| crystal | symmetry | case | theory | result |
|---|---|---|---|---|
| Th2Fe17H3 | R-3m | - | DFT-r2SCAN | energy above the hull (EAH) 77 meV/atom; energy of cohesion 4.50 eV atom⁻¹; density of states at the Fermi level 0.52 per eV per atom; bare electronic specific heat coefficient γ 26.8 mJ/(mol K²); crystal density 8.63 g/cc; energy of formation including the spin-orbit interaction -0.043 eV atom⁻¹ |
| B2 AlTi | - | - | PBEsol+DMFT | Sommerfeld constant 7.362 mJ/(mol K²) |
| NiFe2 | P-3m1, No. 164 | - | DFT-r2SCAN | energy above the hull (EAH) 81 meV/atom; energy of cohesion 4.66 eV atom⁻¹; density of states at the Fermi level 0.98 per eV per atom; bare electronic specific heat coefficient γ 6.93 mJ/(mol K²); crystal density 8.23 g/cc |
| ordered AuGa1.5Al0.5 | P-4m2, No. 115 | - | DFT-r2SCAN | energy above the hull (EAH) 4 meV/atom; energy of cohesion 3.45 eV atom⁻¹; density of states at the Fermi level 0.30 per eV per atom; bare electronic specific heat coefficient γ 2.10 mJ/(mol K²); crystal density 9.39 g/cc; energy of formation including the spin-orbit interaction -0.320 eV atom⁻¹ |
| Al7Hf3 | C2/m, No. 12 | - | DFT-r2SCAN | energy above the hull (EAH) 44 meV/atom; energy of cohesion 4.86 eV atom⁻¹; density of states at the Fermi level 0.37 per eV per atom; bare electronic specific heat coefficient γ 8.8 mJ/(mol K²); crystal density 6.97 g/cc; energy of formation including the spin-orbit interaction -0.438 eV atom⁻¹ |
| Sn2Ni4Mg3 | P-3m1, No. 164 | - | DFT-r2SCAN | energy above the hull (EAH) 65 meV/atom; energy of cohesion 3.55 eV atom⁻¹; density of states at the Fermi level 0.42 per eV per atom; bare electronic specific heat coefficient γ 8.91 mJ/(mol K²); crystal density 6.77 g/cc; energy of formation including the spin-orbit interaction -0.185 eV atom⁻¹ |
| 2H-InAgO2 | P63/mmc, No. 194 | - | DFT-r2SCAN | CV,m at 50 K 23.6 J/(mol K); CV,m at 100 K 42.4 J/(mol K); CV,m at 200 K 68.8 J/(mol K); CV,m at 298 K 82.0 J/(mol K); CV,m at 600 K 94.4 J/(mol K); CV,m at 1000 K 98.0 J/(mol K) |
| YO2 | C2/m, No. 12 | - | DFT-PBEsol | lowest optical-branch frequency at the BZ center (negative for an imaginary mode) 138.1 cm-1; linear CTE α_avg (300 K) 6.619 ppm/°C; Gruneisen gamma at 300 K 1.135; isobaric heat capacity Cp at T = 300 K 59.43 J/(mol K); entropy at 298.15 K 57.96 J/(mol K) |
| Ni3Sb2 | Ibam, No. 72 | +2% biaxial strain parallel to (001), zero out-of-plane strain | PBEsol+DMFT | Sommerfeld constant 7.140 mJ/(mol K²) |
| Al3Ni3Co | Imm2, No. 44 | - | PBEsol+DMFT | Sommerfeld constant 27.125 mJ/(mol K²) |
| ordered Ba0.8Ca0.2Se | R-3m, No. 166 | - | r2SCAN+rVV10 | S_vib at 50 K 13.0 J/(mol K); S_vib at 100 K 36.2 J/(mol K); S_vib at 200 K 67.2 J/(mol K); S_vib at 298 K 86.4 J/(mol K); S_vib at 600 K 120.8 J/(mol K); S_vib at 1000 K 146.2 J/(mol K) |
| NbV6W2 | P-1 | - | DFT-r2SCAN | energy above the hull (EAH) 64 meV/atom; energy of cohesion 5.61 eV atom⁻¹; density of states at the Fermi level 1.05 per eV per atom; bare electronic specific heat coefficient γ 22.23 mJ/(mol K²); crystal density 9.72 g/cc; energy of formation including the spin-orbit interaction -0.004 eV atom⁻¹ |
| ScY | Cm, No. 8 | - | DFT-r2SCAN | energy above the hull (EAH) 42 meV/atom; energy of cohesion 4.03 eV atom⁻¹; density of states at the Fermi level 0.80 per eV per atom; bare electronic specific heat coefficient γ 3.78 mJ/(mol K²); crystal density 3.82 g/cc |
| Ca2Pt4Sn3 | Cmce | - | DFT-r2SCAN | energy above the hull (EAH) 43 meV/atom; energy of cohesion 4.90 eV atom⁻¹; density of states at the Fermi level 0.44 per eV per atom; bare electronic specific heat coefficient γ 9.27 mJ/(mol K²); crystal density 10.91 g/cc; energy of formation including the spin-orbit interaction -0.796 eV atom⁻¹ |
| Sn3VS7Se | P3m1, No. 156 | - | PBEsol+DMFT | Sommerfeld constant 88.42 mJ/(mol K²) |
| MgPd2Pt | P4/mmm, No. 123 | - | PET-OMAD-S (machine-learned potential) | lowest optical-branch frequency at the BZ center (negative for an imaginary mode) 137.1 cm-1; linear CTE α_avg (300 K) 8.014 ppm/°C; Gruneisen gamma at 300 K 1.563; isobaric heat capacity Cp at T = 300 K 95.16 J/(mol K); entropy at 298.15 K 136.16 J/(mol K) |